Simulation summary

According to DFT (r2SCAN), Zr3Si in P42/n has a magnetic moment of 0.00 μB/formula unit.